HSE06 gives Ag2IrCl2F4 (P-1) a sizes of the largest moments within atomic spheres (Ir) of 0.53 μB.
HSE06 predicts that Sr₃Ga₂NbO₉ (P3̄m1) has a sizes of the largest moments within atomic spheres (O) of 0.31 μB.
HSE06 gives Rb₃K₃FeBr₈ (C2/m) a sizes of the largest moments within atomic spheres (Fe) of 3.69 μB.
HSE06 predicts that Na₂CuMnCl₆ (P1) has a sizes of the largest moments within atomic spheres (Mn) of 4.43 μB and a sizes of the largest moments within atomic spheres (Cu) of 0.68 μB.
HSE06 gives TlSc₂I₆ (C2/m) a sizes of the largest moments within atomic spheres (Sc) of 0.34 μB.
HSE06 gives Ba₂FePtO₆ (R3̄m) a sizes of the largest moments within atomic spheres (Fe) of 3.88 μB, a sizes of the largest moments within atomic spheres (Pt) of 0.43 μB and a sizes of the largest moments within atomic spheres (O) of 0.23 μB.
HSE06 predicts that BiMn2OsO8 (Cmmm) has a sizes of the largest moments within atomic spheres (Mn) of 3.45 μB and a sizes of the largest moments within atomic spheres (Os) of 0.40 μB.
HSE06 predicts that cubic double perovskite Sr₂CrReO₆ has a sizes of the largest moments within atomic spheres (Cr) of 2.32 μB and a sizes of the largest moments within atomic spheres (Re) of 0.90 μB.
HSE06 gives MgCoF₄ (I4₁md) a sizes of the largest moments within atomic spheres (Co) of 2.65 μB.
HSE06 predicts that CsTl₂TiBr₆ (C2/m) has a sizes of the largest moments within atomic spheres (Ti) of 0.86 μB.
HSE06 predicts that Ba₅Cr₃O₁₂F (P6₃) has a sizes of the largest moments within atomic spheres (Cr) of 0.77 μB.
HSE06 gives CsFeAsF₆ (C2) a sizes of the largest moments within atomic spheres (Fe) of 3.36 μB.